Calculated properties

Cs2PbSeSO8 (R3m); hybrid DFT (HSE06) (remark: doubtful: it includes the strain energy of another functional's geometry); energy of mixing from Cs2PbSe2O8 and Cs2PbS2O8 in the R-3m structure: 3.205 meV/atom